At the r²SCAN+rVV10 level, BaZrSe3 in C222_1, #20 shows an energy above the convex hull of 74 meV per atom, an E_coh of 5.15 eV/atom, a total density of states (TDOS) at E_F of 0.02 per eV per atom, an unrenormalized Sommerfeld coefficient γ_0 of 0.25 mJ/(mol K²) and a ρ of 5.47 g/cm³. According to r²SCAN+U, BiCrNbO6 in Cmm2, #35 has a Cv (T = 50 K) of 25.2 J/(mol K), a Cv (T = 100 K) of 68.4 J/(mol K), a Cv (T = 200 K) of 136.8 J/(mol K), a Cv (T = 298 K) of 172.8 J/(mol K), a Cv (T = 600 K) of 208.8 J/(mol K) and a Cv (T = 1000 K) of 218.7 J/(mol K). When HoB4 (P4/mbm) is measured, the density is 6.84 g/cm³. At the r2SCAN level, HoB4 in P4/mbm, #127 shows an energy above the convex hull of 0.0 meV per atom, a total density of states (TDOS) at E_F of 0.10 per eV per atom, an unrenormalized Sommerfeld coefficient γ_0 of 1.15 mJ/(mol K²) and a ρ of 6.92 g/cm³. At the r²SCAN+rVV10 level, glassy (Al2O3)0.562(TiO2)0.234(TeO2)0.203 (remark: a learned potential made the glass) shows a vibrational entropy S_vib at 300 K of 1.80 k_B per atom and a zero-point energy (ZPE) of 84.4 meV per atom. Measurements on PdSe (P42/m) find a density of 7.8 g/cm³. At the r2SCAN level, PdSe in R3m, #160 shows an energy above the convex hull of 60 meV per atom, an E_coh of 3.64 eV/atom, a total density of states (TDOS) at E_F of 0.43 per eV per atom, an unrenormalized Sommerfeld coefficient γ_0 of 2.04 mJ/(mol K²) and a ρ of 8.01 g/cm³. At the r2SCAN level, BaFeIrP2 in I-4m2 shows an energy above the convex hull of 30 meV per atom, an E_coh of 5.00 eV/atom, a total density of states (TDOS) at E_F of 0.70 per eV per atom, an unrenormalized Sommerfeld coefficient γ_0 of 8.20 mJ/(mol K²), a ρ of 7.58 g/cm³ and a heat of formation with spin-orbit effects included of -0.876 eV/atom. According to r2SCAN, Ni4Cu3 in I4/mmm, #139 has an energy above the convex hull of 36 meV per atom, an E_coh of 4.29 eV/atom, a total density of states (TDOS) at E_F of 0.68 per eV per atom, an unrenormalized Sommerfeld coefficient γ_0 of 11.20 mJ/(mol K²) and a ρ of 9.26 g/cm³. According to r²SCAN+rVV10, CsAl(NH2)4 in P4/n, #85 has a lattice vibrational entropy at 50 K of 29 J/(mol K), a lattice vibrational entropy at 100 K of 74 J/(mol K), a lattice vibrational entropy at 200 K of 148 J/(mol K), a lattice vibrational entropy at 298 K of 211 J/(mol K), a lattice vibrational entropy at 600 K of 358 J/(mol K) and a lattice vibrational entropy at 1000 K of 490 J/(mol K). According to r2SCAN, Ca2Ta2O7 in Fd-3m, #227 has a Cv (T = 50 K) of 36 J/(mol K), a Cv (T = 100 K) of 96 J/(mol K), a Cv (T = 200 K) of 175 J/(mol K), a Cv (T = 298 K) of 214 J/(mol K), a Cv (T = 600 K) of 255 J/(mol K) and a Cv (T = 1000 K) of 267 J/(mol K). According to PET-OMAD-S (machine-learned potential), C11b Zr2Pd has a frequency of the lowest Γ-point optical mode (negative values denote imaginary frequencies) of 110.7 cm⁻¹, a direction-averaged CLTE at 300 K of 11.76 ppm/K, a Grüneisen constant γ at 300 K of 2.056, a molar heat capacity at constant pressure and 300 K of 73.59 J/(mol K) and an absolute entropy at 298.15 K of 117.12 J/(mol K). At the r2SCAN level, Bi2O2Te in I4/mmm shows a lattice vibrational entropy at 50 K of 36.5 J/(mol K), a lattice vibrational entropy at 100 K of 81.0 J/(mol K), a lattice vibrational entropy at 200 K of 144.0 J/(mol K), a lattice vibrational entropy at 298 K of 188.0 J/(mol K), a lattice vibrational entropy at 600 K of 271.0 J/(mol K) and a lattice vibrational entropy at 1000 K of 333.5 J/(mol K). According to r2SCAN, NaC2O3N2H3 in P2_1/m, #11 has a lattice vibrational entropy at 50 K of 14 J/(mol K), a lattice vibrational entropy at 100 K of 47 J/(mol K), a lattice vibrational entropy at 200 K of 107 J/(mol K), a lattice vibrational entropy at 298 K of 154 J/(mol K), a lattice vibrational entropy at 600 K of 268 J/(mol K) and a lattice vibrational entropy at 1000 K of 377 J/(mol K). At the PET-OMAD-S (machine-learned potential) level, Ga5P4As in Imm2 shows a frequency of the lowest Γ-point optical mode (negative values denote imaginary frequencies) of 68.53 cm⁻¹, a direction-averaged CLTE at 300 K of 4.705 ppm/K, a Grüneisen constant γ at 300 K of 0.593, a molar heat capacity at constant pressure and 300 K of 222.8 J/(mol K) and an absolute entropy at 298.15 K of 286.1 J/(mol K). According to r2SCAN, MoAl5 in P6322 has a lattice vibrational entropy at 50 K of 3.6 J/(mol K), a lattice vibrational entropy at 100 K of 25.2 J/(mol K), a lattice vibrational entropy at 200 K of 84.6 J/(mol K), a lattice vibrational entropy at 298 K of 132.6 J/(mol K), a lattice vibrational entropy at 600 K of 229.8 J/(mol K) and a lattice vibrational entropy at 1000 K of 304.8 J/(mol K). According to r2SCAN, Mg2PdSi in R3m has an energy above the convex hull of 51 meV per atom, an E_coh of 3.48 eV/atom, a total density of states (TDOS) at E_F of 0.26 per eV per atom, an unrenormalized Sommerfeld coefficient γ_0 of 2.48 mJ/(mol K²) and a ρ of 4.31 g/cm³. According to r2SCAN, Ni2AsTe in P-6m2, #187 has an energy above the convex hull of 87 meV per atom, an E_coh of 3.80 eV/atom, a total density of states (TDOS) at E_F of 0.61 per eV per atom, an unrenormalized Sommerfeld coefficient γ_0 of 5.76 mJ/(mol K²), a ρ of 8.20 g/cm³ and a heat of formation with spin-orbit effects included of -0.182 eV/atom.